Calculated properties

Q: What does r2SCAN+U give for orthorhombic perovskite ytterbium chromite?
A: The magnetic moment per formula unit is 0.00 μB.

Q: What does r2SCAN+rVV10 give for Tl5SrTiVS8 [#3]?
A: The net moment is 0.00 μB/formula unit.

Q: What does r²SCAN give for Sr14(O2)15 [P-1]?
A: The magnetic moment is 0.00 μB/formula unit.

Q: What does r²SCAN give for MgPd3Sn [#15]?
A: The total magnetic moment is 0.00 μB per formula unit.

Task: estimate the r2SCAN+rVV10 result for MgFe2O4 (magnesium ferrite) [#164].
Answer: magnetic moment 0.00 μB per formula unit

Q: What does r2SCAN+D3(BJ) give for VSn2S5Se [P3m1] (remark: another spin order may be lower)?
A: The magnetic moment per formula unit is 1.02 μB.

Task: estimate the r2SCAN+rVV10 result for CoTeBr [#59].
Answer: total spin moment per formula unit 0.12 μB

Q: What does LDA give for MnAu2 [#139]?
A: The total magnetic moment is 3.99 μB/formula unit.

Q: What does r²SCAN give for Ba(IO3)2 (barium iodate) [#205]?
A: The magnetic moment is 0.00 μB/formula unit.

Task: estimate the r2SCAN+U result for ZnCrF6 [#148].
Answer: net moment per formula unit 2.0 μB

Task: estimate the r2SCAN+rVV10 result for K2TiSe3 [#15].
Answer: total magnetic moment 0.00 μB per formula unit

Q: What does r²SCAN give for BaEu6H2Si3B6O26 [#183]?
A: The total magnetic moment is 36.00 μB/formula unit.

Task: estimate the vdW-DF3-opt2 result for Mg4ZnO5 [#12].
Answer: magnetic moment 0.00 μB/formula unit

Task: estimate the PBE+U result for TiBiFe2O6 [#146] (remark: another spin order may be lower).
Answer: total spin moment 1.00 μB per formula unit

Q: What does PBE give for Ca2LaRuO6 [#148] (remark: another spin order may be lower)?
A: The M_tot is 3.0 μB per formula unit.

Q: What does r²SCAN give for ZrTa2Ge3 [P21/c]?
A: The magnetic moment is 0.00 μB/formula unit.

Task: estimate the r2SCAN+rVV10 result for Y6C2N [#12].
Answer: magnetic moment per formula unit 0.96 μB

Task: estimate the r²SCAN result for W3MoC3 [#186].
Answer: magnetic moment 0.00 μB per formula unit

Task: estimate the r²SCAN result for LiIn(CO3)2 [R-3].
Answer: net magnetic moment 0.00 μB/formula unit

Task: estimate the LDA result for SrPdGa3 [#63].
Answer: total spin moment 0.00 μB/formula unit

Task: estimate the BEEF-vdW result for FeCoPd4Ni5 [#8] (remark: another spin order may be lower).
Answer: total magnetic moment 9.19 μB/formula unit

Task: estimate the r2SCAN+rVV10 result for SmInS3 [#62] (remark: 4f moments left out).
Answer: magnetic moment 0.00 μB/formula unit

Q: What does HSE06 give for Ru2HfGe [Fm-3m]?
A: The total magnetic moment per formula unit is 0.00 μB.

Task: estimate the r2SCAN+U result for CuZnP2O7 [#2].
Answer: net moment per formula unit 0.00 μB

Task: estimate the r²SCAN result for RbAg7S4 [#85].
Answer: total magnetic moment per formula unit 0.00 μB

Task: estimate the rev-vdW-DF2 result for MnNiSe2 [#160].
Answer: total spin moment 3.21 μB per formula unit

Task: estimate the HSEsol result for CsRbMnHgF6 [#129] (remark: another spin order may be lower).
Answer: magnetic moment 3.0 μB per formula unit

Task: estimate the r²SCAN result for Cr2Ir3B4 [Cmmm].
Answer: total spin moment 0.00 μB per formula unit

Task: estimate the PBE result for Li4FeF7 [#216] (remark: other calculations of this phase find no net moment).
Answer: magnetic moment 5.00 μB per formula unit

Task: estimate the r2SCAN+rVV10 result for KHCO3 (potassium hydrogen carbonate) [#2].
Answer: total magnetic moment 0.00 μB/formula unit

Task: estimate the r2SCAN+rVV10 result for Rb6CuZnNb3Te12 [#2].
Answer: total spin moment 0.00 μB per formula unit

Q: What does r²SCAN give for Nd2CuIn3 [#156] (remark: 4f moments left out)?
A: The net magnetic moment is 0.00 μB per formula unit.